Calculated properties

crystal, space group, theory, result
sillenite Bi12GeO20, -, LAK, conventional cell volume (66 atoms) 1114 Å³
AuV2, C2/m, MACE-MPA-0 (machine-learned potential), cell volume (Z = 4) 175.5 Å³
Nb8V, C2/m, SevenNet-l3i5 (machine-learned potential), volume of the conventional unit cell (18 atoms) 321.6 Å³
HfMg4N4, Cmcm, r²SCAN, conventional cell volume 463.3 Å³; number of atoms in the cell 36
WVNb2, P4/mmm, vdW-DF3-opt1, volume of the unit cell (Z = 1) 64.15 Å³
Ti5ZnSb3, P63/mcm, GGA-PBEsol, volume of the unit cell 310.1 Å³; number of atoms in the cell 18
AlBiSb2S6, R3m, LDA, unit cell volume (hexagonal axes) 658.9 Å³; number of atoms in the cell 30
ZrScC2, R-3m, GGA-PBEsol, "volume of the conventional unit cell (hexagonal axes, Z = 3) 151.4 Å³; volume per atom 12.61 Å³"
Y4P3S, Pm-3m, LDA, volume of the unit cell 168.1 Å³; number of atoms in the cell 8
GaInS2, P-3m1, PBE+D3(BJ), volume of the conventional unit cell 381.6 Å³; number of formula units Z 4
La3NSe3, C2/m, r2SCAN+rVV10, cell volume V (Z = 4) 761.6 Å³
PtMnY, P63/mmc, r²SCAN, unit cell volume 123.1 Å³; number of atoms in the cell 6
Fe2BiTiO6, R3, MACE-MPA-0 (machine-learned potential), "unit cell volume (hexagonal axes, Z = 3) 366.1 Å³"
ThCo5, P6/mmm, PET-OMat-S (machine-learned potential), unit-cell volume (6 atoms) 83.82 Å³
Sn4Fe, P4/mcc, MACE-MPA-0 (machine-learned potential), cell volume (10 atoms) 234.6 Å³
Nb2CAs MAX phase, -, OFR2, unit cell volume (Z = 2) 114.1 Å³
chalcopyrite cadmium germanium arsenide, -, r²SCAN, cell volume V (16 atoms) 404.2 Å³; volume per atom 25.26 Å³
ZnPb3S4, R-3m, MACE-MPA-0+D3(BJ) (machine-learned potential), "cell volume (hexagonal axes, 24 atoms) 557.6 Å³; volume per atom 23.23 Å³"
Sn2HfSr3O9, P4/mmm, GGA-PBE, unit cell volume (15 atoms) 209.9 Å³; volume per atom 14.00 Å³
PtMoS, P4/nmm, r2SCAN+rVV10, conventional cell volume 95.28 Å³; number of atoms in the cell 6; volume per atom 15.88 Å³
RhCrV4, P4/nmm, r²SCAN, unit cell volume (Z = 2) 157.7 Å³
CdK2FCl3, Immm, r2SCAN+D3(BJ), unit-cell volume 356.8 Å³; number of atoms in the cell 14
CsTaS3, Cmc21, r2SCAN+rVV10, cell volume V 551.6 Å³; number of atoms in the cell 20
Cr4Si3, C2/m, r²SCAN, cell volume V (28 atoms) 409.6 Å³
NpBa2K3O6, C2/m, r2SCAN+U, cell volume V 461.5 Å³; number of formula units Z 2
BaRuPtO6, P312, r²SCAN, cell volume 136.1 Å³; number of formula units Z 1
Sn2S3Se, Cm, r2SCAN+D3(BJ), volume of the conventional unit cell 572.5 Å³; number of formula units Z 4
CdZnO4, P21/c, PBEsol+D3(BJ), volume of the unit cell (12 atoms) 128.4 Å³; volume per atom 10.70 Å³
ZnHgSeTe, P3m1, GGA-PBEsol, cell volume 113.4 Å³; number of atoms in the cell 4; volume per atom 28.35 Å³
Ti3AlC2, P63/mmc, LDA, unit cell volume (12 atoms) 145.6 Å³
CeY2As3, P-3m1, r²SCAN, conventional cell volume (Z = 1) 154.6 Å³
InBiS3, Cmc21, HSE06+D3(BJ), cell volume 512.6 Å³; number of atoms in the cell 20